DFT (PBEsol) gives CaGa3Al in I4mm (at p = 8 GPa) a V/N of 17.9 Å³ per atom. vdW-DF2 gives neutral V_Ag in SrLa2Ag2Al7 in C2/m (36-atom host supercell) an electronic DOS in a window of about ±0.4 eV centered on the Fermi energy of 0.472 states/eV per atom.